Computed values

Calculations on Cd4Sn2SiGeO12 [R-3] with DFT-PBE yield a cell volume V (hexagonal axes) of 683.5 Å³ and a number of formula units Z of 3.